crystal & symmetry & system & functional & remark & result \\
\hline
Rb4CaBr6 & R-3c & hole-type charge carriers & HSE06 + SOC & The holes are so heavy that they may hop rather than move in bands, which the calculation assumes & Seebeck coefficient at 900 K (doping 1e+18 per cm³) 779 μV/K; Seebeck coefficient at 900 K (doping 1e+19 per cm³) 580 μV/K; Seebeck coefficient at 900 K (doping 1e+20 per cm³) 383 μV/K; Seebeck coefficient at 900 K (doping 1e+21 per cm³) 190 μV/K \\
RbBe2F5 & C2 & n-type carriers & HSE06 + SOC & - & Seebeck coefficient at 900 K (doping 1e+18 per cm³) -567 μV/K; Seebeck coefficient at 900 K (doping 1e+19 per cm³) -370 μV/K; Seebeck coefficient at 900 K (doping 1e+20 per cm³) -182 μV/K \\
AgAlSnS4 & Imma & n-type carriers & r²SCAN + SOC & The undoped crystal's own electrons and holes change the coefficient by 10 μV/K or more up to 10¹⁸ per cm³ at 900 K, and the second set's often at heavier doping and lower temperature too. Those values hang on the gap, and on giving electrons and holes the same relaxation time. r2SCAN usually makes a gap too narrow. HSE06 gives these bands a gap of 1.41 eV & Seebeck coefficient at 900 K (doping 1e+18 per cm³) -384 μV/K; Seebeck coefficient at 900 K (doping 1e+19 per cm³) -284 μV/K; Seebeck coefficient at 900 K (doping 1e+20 per cm³) -141 μV/K \\
antiperovskite Sr3PbO & - & hole-type charge carriers & HSE06 + SOC & - & Seebeck coefficient at 900 K (doping 1e+18 per cm³) 46 μV/K; Seebeck coefficient at 900 K (doping 1e+19 per cm³) 71 μV/K; Seebeck coefficient at 900 K (doping 1e+20 per cm³) 99 μV/K \\